Compound; Symmetry; System; Theory; Remark; Result
double perovskite Ba2NiMoO6; Fm-3m; (111) surface, ending in half a plane of Ni over BaO3; r2SCAN+U; -; outer atoms move out from slab middle (Ni) -0.54 Å
MgPt₅Sb; P4/mmm, no. 123; -; r²SCAN; -; "quadrupole coupling size (Sb) 15.1 MHz; highest NQR line (Sb) 4.53 MHz"
Rb₃CeNp₂S₆; C2/m, no. 12; -; HSE; -; theoretical band gap 1.58 eV
Na₂LiInBr₄; Cmcm, no. 63; -; r2SCAN+rVV10 shifted to the HSE06 gap; -; "onset of direct absorption at 1 per μm 4.26 eV; theoretical onset above band gap 0.04 eV; onset of direct absorption at 10 per μm 4.44 eV; direct absorption at 589 nm 0.00 per μm; efficiency of an ideal solar cell 0.5 μm thick by direct absorption 0.0 %"
RhIr₈; I4/mmm, no. 139; -; r²SCAN; -; "unscreened plasma energy of free electrons 8.94 eV; plasmonic quality −ε1/ε2 at 633 nm 0.62; sunlight absorbed by an opaque piece 20 %; daylight through a 10 nm film 9 %; width of hyperbolic range 0.00 eV; mean interband ε2 from 800 to 2500 nm 52"
K₂U₂SnTe₆; C2/m, no. 12; -; HSE; -; theoretical band gap 1.39 eV
C₄H₈Br₂O₂Zn; P2₁/c, no. 14; -; r2SCAN+rVV10; -; mean electron mass 1.20 m_e
TaVSi; P4/nmm, no. 129; -; r²SCAN; elastically unstable; "elastic constant (C11) 255 GPa; elastic constant (C12) 260 GPa; elastic constant (C13) 122 GPa; elastic constant (C33) 438 GPa; elastic constant (C44) 128 GPa; elastic constant (C66) 209 GPa"